First-principles data

ZrIBr in #11, gap: HSE06, wavelength: 589, thickness: 500 by an independent-particle absorption spectrum (r2SCAN+rVV10, shifted to HSE06's gap) => calculated optical absorption edge minus bandgap 0.15 eV, polarization anisotropy of the absorption onset 0.29 eV, linear absorption coefficient at a wavelength of 589 nm 12.76 per μm, theoretical maximum solar cell efficiency for a film 500 nm thick 18.7 %, refractive index at 589 nm 3.19, double refraction for 589 nm light 1.095
LiIn2P2 in R-3m, gap: own, wavelength: 589, thickness: 500 by r2SCAN meta-GGA => calculated optical absorption edge minus bandgap 0.32 eV, calculated E_P at the smallest direct gap 3.07 eV, polarization anisotropy of the absorption onset 0.51 eV, linear absorption coefficient at a wavelength of 589 nm 17.52 per μm, theoretical maximum solar cell efficiency for a film 500 nm thick 23.1 %
Tb2O3 in #12, gap: HSE06, wavelength: 589, thickness: 500 by an independent-particle absorption spectrum (PBE, shifted to HSE06's gap) (remark: 4f levels left out) => calculated optical absorption edge minus bandgap 0.25 eV, polarization anisotropy of the absorption onset 0.24 eV, linear absorption coefficient at a wavelength of 589 nm 0.00 per μm, theoretical maximum solar cell efficiency for a film 500 nm thick 0.0 %, refractive index at 589 nm 2.05, double refraction for 589 nm light 0.043; vs observed: Tb2O3 (Ia-3): refractive index 1.964 (at 589 nm)
wurtzite BAs, gap: HSE06, wavelength: 589, thickness: 500 by an independent-particle absorption spectrum (r2SCAN, shifted to HSE06's gap) => calculated optical absorption edge minus bandgap 1.79 eV, polarization anisotropy of the absorption onset 0.27 eV, linear absorption coefficient at a wavelength of 589 nm 0.00 per μm, theoretical maximum solar cell efficiency for a film 500 nm thick 0.5 %, refractive index at 589 nm 3.07, double refraction for 589 nm light 0.109; vs observed: BAs (zincblende, F-43m): refractive index 3.04 (at 908 nm)
rhombohedral NaAsF6 in #148, gap: HSE06, wavelength: 589, thickness: 500 by an independent-particle absorption spectrum (r2SCAN, shifted to HSE06's gap) => calculated optical absorption edge minus bandgap 0.48 eV, polarization anisotropy of the absorption onset 0.01 eV
Ca2Ag2Sn2Te5 in P-3m1, gap: HSE06, wavelength: 589, thickness: 500 by an independent-particle absorption spectrum (r2SCAN+rVV10, shifted to HSE06's gap) => calculated optical absorption edge minus bandgap 0.31 eV, polarization anisotropy of the absorption onset 0.09 eV, linear absorption coefficient at a wavelength of 589 nm 22.56 per μm, theoretical maximum solar cell efficiency for a film 500 nm thick 26.1 %, refractive index at 589 nm 4.87, double refraction for 589 nm light 0.407
BaS3 in #113, gap: HSE06, wavelength: 589, thickness: 500 by an independent-particle absorption spectrum (r2SCAN, shifted to HSE06's gap) => calculated optical absorption edge minus bandgap 0.12 eV, refractive index at 589 nm 2.49, double refraction for 589 nm light 0.187
ZnAl2S4 in R-3m, gap: HSE06, wavelength: 589, thickness: 500 by an independent-particle absorption spectrum (r2SCAN, shifted to HSE06's gap) => calculated optical absorption edge minus bandgap 1.19 eV, refractive index at 589 nm 2.35, double refraction for 589 nm light 0.076
Th(CN2)2 in #139, gap: own, wavelength: 589, thickness: 500 by r2SCAN meta-GGA => calculated optical absorption edge minus bandgap 0.45 eV, calculated E_P at the smallest direct gap 0.00 eV, polarization anisotropy of the absorption onset 0.42 eV, linear absorption coefficient at a wavelength of 589 nm 0.00 per μm, theoretical maximum solar cell efficiency for a film 500 nm thick 1.4 %, refractive index at 589 nm 2.37
Sb2Te2Se in #160, gap: HSE06, wavelength: 589, thickness: 500 by an independent-particle absorption spectrum (r2SCAN+D4, shifted to HSE06's gap) => calculated optical absorption edge minus bandgap 0.00 eV, polarization anisotropy of the absorption onset 0.01 eV, linear absorption coefficient at a wavelength of 589 nm 92.54 per μm, theoretical maximum solar cell efficiency for a film 500 nm thick 5.2 %
Ba3CaMoO7 in P21/m, gap: G0W0, wavelength: 589, thickness: 500 by an independent-particle absorption spectrum (r2SCAN, shifted to G0W0's gap) => calculated optical absorption edge minus bandgap 0.28 eV, refractive index at 589 nm 2.11, double refraction for 589 nm light 0.027
TeBr2Cl2 in #13, gap: G0W0, wavelength: 589, thickness: 500 by an independent-particle absorption spectrum (r2SCAN+rVV10, shifted to G0W0's gap) => calculated optical absorption edge minus bandgap 0.03 eV, refractive index at 589 nm 2.31, double refraction for 589 nm light 0.303